When Mn2As in P4/nmm, no. 129 is calculated with r²SCAN, the stabilisation energy of non-collinear magnetic order with respect to the lowest-energy collinear order is 15.0 meV per magnetic atom, the energy lowering due to spin noncollinearity with the structure frozen is 11.2 meV per magnetic atom, the noncoplanar energy gain ΔE vs. the lowest collinear or coplanar spin arrangement is 0.0 meV per magnetic atom, the stabilization energy of the most stable spin configuration found, collinear or not, relative to the trial's own configuration is 15.0 meV per magnetic atom, the ∠(S_i, S_j) for the closest spins that are neither parallel nor antiparallel is 88 ° and the net moment per magnetic atom from an unconstrained noncollinear calculation is 0.00 μB.